formula, symmetry, system, theory, remark, result
perovskite RhNdO3, Pnma, -, DFT (r2SCAN), -, dimensionless Fröhlich coupling strength for electrons 1.84; electron-polaron binding energy E_b 86 meV; polaron mass for electrons 4.0 m₀; Fröhlich polaron coupling constant for holes 1.30; polaron binding energy E_p (holes) 60 meV; h⁺ polaron eff. mass 2.3 m₀
(001) Sn5Te6 surface, C2/m, "outermost layer half a layer of Sn, subsurface 3 Te", r2SCAN+rVV10, -, out-of-plane displacement of outer tin atoms (positive away from the slab centre) -0.23 angstrom
Ag2Y2GeSi, P-6m2, -, DFT (r2SCAN), -, Drude plasma energy ħΩ_p 2.64 eV; Fermi velocity v_F (rms) 4.93 ×10⁵ m/s; ρλ 39.7 ×10⁻¹⁶ Ω m²; min. plasma freq. 1.59 eV; ħω_p (max) 3.03 eV; product of resistivity and electron mean free path along the most favourable axis 30.2 ×10⁻¹⁶ Ω m²
ZnGaInO4, P2/m, "V_Zn–Sn_Ga pair, an ordered alloy", hybrid DFT (HSE06), the host may rearrange around Sn_Ga–v_Zn(+2); a lower state of Sn_Ga–v_Zn(+2) may be missing; the host may rearrange around v_Zn(+1); a lower state of v_Zn(+1) may be missing, binding energy E_b (energy cost of separating the pair) for (Sn_Ga-V_Zn)^2+ formed from Sn_Ga^+ + V_Zn^+ 0.27 eV
TiMgCsI6, C2, -, r2SCAN+U+rVV10, -, calculated E_g (direct) 1.59 eV; calculated band gap including spin-orbit coupling 1.53 eV
In2CaP2, P63/mmc, hole transport, HSE06 with spin–orbit coupling, -, thermopower at 600 K for a doping level of 1e+18 cm⁻³ 448 μV K⁻¹; thermopower at 600 K for a doping level of 1e+19 cm⁻³ 254 μV K⁻¹; thermopower at 600 K for a doping level of 1e+20 cm⁻³ 93 μV K⁻¹
B20 MnGe, -, "V_Mn^0 defect, Mn-rich", DFT (r2SCAN), -, unrelaxed defect formation energy 1.24 eV; change in total magnetic moment 3.7 Bohr magnetons
ScSeS, C2/m, -, r2SCAN+rVV10, -, formation enthalpy -1.7 eV atom⁻¹
Sc2Au8Al, Immm, -, DFT (r2SCAN), -, scandium electric field gradient (V_zz) -2.03 ×10²¹ V/m²; asymmetry parameter of the electric field gradient at Sc 0.53; magnitude of the Sc quadrupole coupling constant 10.8 MHz; position of the highest-frequency peak in the scandium NQR spectrum 2.24 MHz; aluminum electric field gradient (V_zz) 3.74 ×10²¹ V/m²; asymmetry parameter of the electric field gradient at Al 0.27
CdCu2SiTe2S2, Fmm2, "Tb_Cd defect, in the growth that favours it most", r2SCAN with HSE06 band edges, -, midgap formation energy 1.04 eV
Zn2BeO3, Imm2, "Li on Be's site, in the growth that favours it most", r2SCAN with HSE06 band edges, further charges may be stable, formation energy at the VBM for charge state +1 1.82 eV; formation energy at the VBM for charge state 0 1.35 eV; formation energy at the VBM for charge state -1 2.02 eV
FeHf2Ge, P21/m, -, DFT (r2SCAN), -, Fe spin moment magnitude (with SOC) 2.05 Bohr magnetons
AlZn2Cu6, C2/m, -, DFT (r2SCAN), -, "ħω_p (intraband, unscreened) 8.49 eV; smallest eigenvalue of the unscreened plasma frequency tensor 8.04 eV; lowest-energy plasmon 12.89 eV; −Re(ε)/Im(ε) at a wavelength of 633 nm 2.1; absorptance averaged over the solar spectrum in the opaque limit 20 %; fraction of daylight transmitted by a 10-nm-thick film 42 %"
Pt2Pd5Mo, Pbam, -, DFT (r2SCAN), -, average Bader volume per Mo atom 12.7 Å^3; average Bader volume per Pd atom 14.6 Å^3; average Bader volume per Pt atom 17.0 Å^3
ZrSc2ZnN4, I-4, -, DFT (r2SCAN), without LO-TO splitting, highest-frequency Γ mode without LO–TO splitting 691 cm^-1
ZrHfSc6Mg4, I4/mmm, -2% biaxial strain in the (001) plane, HLE17, -, DOS within ~0.4 eV of E_F 1.262 states/eV per atom
CrGdS3, Pnma, -, DFT (r2SCAN), -, gadolinium electric field gradient (V_zz) -2.00 ×10²¹ V/m²; asymmetry parameter of the electric field gradient at Gd 0.21; magnitude of the Gd quadrupole coupling constant 61.3 MHz; position of the highest-frequency peak in the gadolinium NQR spectrum 30.9 MHz; chromium electric field gradient (V_zz) -2.14 ×10²¹ V/m²; asymmetry parameter of the electric field gradient at Cr 0.67
Ru3Co3MgP4, P-6m2, -, DFT (r2SCAN), -, Co 3d partial density of states at the Fermi level per eV per Co atom 0.96; Ru 4d partial density of states at the Fermi level per eV per Ru atom 0.85; P 3p partial density of states at the Fermi level per eV per P atom 0.14
Al3CrTa2, R-3m, -, DFT (r2SCAN), -, bulk resistivity times mean free path along the axis where the product is largest 24.4 ×10⁻¹⁶ Ω m²
1T-PtTe2, -, -, r2SCAN+rVV10, -, rate of change of the top mode's frequency with pressure 2.2 cm-1/GPa; mode Grüneisen parameter of the highest-frequency phonon 0.58; minimum mode Grüneisen parameter γ_min (ω ≥ 50 cm-1) -0.4; bulk modulus of elasticity 45 GPa
AlTi3, I4/mmm, -, DFT (r2SCAN), -, a-axis length 3.959 angstrom; c 8.491 angstrom
Mg2Pb3S5, C2/m, -, DFT (r2SCAN), -, a-axis length 6.893 angstrom; cell length b 3.980 angstrom; c 16.89 angstrom
2D heterostructure Ca(OH)2/ZrS2, -, -, HSE06 with r2SCAN's spin-orbit shift, -, calculated E_g(bottom layer) 1.98 eV; calculated E_g(top layer) 5.13 eV
Mg2SbS, R-3m, -, DFT (r2SCAN), -, "ħω_p (intraband, unscreened) 5.01 eV; smallest eigenvalue of the unscreened plasma frequency tensor 0.45 eV; lowest-energy plasmon 16.27 eV; interband transition threshold 1.14 eV; −Re(ε)/Im(ε) at a wavelength of 633 nm 0.40; absorptance averaged over the solar spectrum in the opaque limit 50 %"
PdMo4Nb5, P4/mmm, -, DFT (r2SCAN), "metallic, and in good metals electrons carry most of the heat", bulk modulus divided by modulus of rigidity 3.37; longitudinal sound velocity 5.63 km s⁻¹; transverse elastic wave velocity v_t 2.59 km s⁻¹; Debye velocity 2.92 km s⁻¹; Debye temperature (Θ_D) 340 K; glass limit of κ_lat 0.92 W m⁻¹ K⁻¹
P2Te3, R-3m, -, hybrid DFT (HSE06), -, calculated energy band gap 0.2 eV
Zn2HgSe3, Cc, -, G0W0 with spin-orbit coupling, -, calculated energy band gap 1.4 eV
LiLuS2, R-3m, -3% biaxial strain in the (0001) plane, TM, -, harmonic average of the effective mass of holes over crystal directions 0.526 m₀; strain energy E_s 21.77 meV per atom; half-trace of the in-plane stress tensor (compression negative) -5.104 GPa
Al5InN6, P3m1, -, DFT (PBEsol), -, mean atomic volume 11 Å³/atom
CoMnTi4, P4/mmm, -, DFT (r2SCAN), -, "normalized volume derivative of the magnetic moment, (V/M)(dM/dV) 1.39; B 110 GPa"
C12H16AgBF4N4O2, P-4, -, DFT (r2SCAN), signs depend on the cell's orientation, frequency-doubling coefficient d14 0.60 pm/V; frequency-doubling coefficient d31 -0.38 pm/V
CoNiCa2Si4O12, C2, -, r2SCAN+U shifted to the HSE06 gap, -, optical absorption edge at 1 μm⁻¹ (direct transitions only) 5.24 eV; calculated offset of the absorption onset above the band gap 0.38 eV; optical absorption edge at 10 μm⁻¹ (direct transitions only) 6.98 eV; direct absorption coefficient at 589 nm 0.00 per μm; ideal PCE at 0.5 μm absorber thickness (direct transitions only) 0.0 %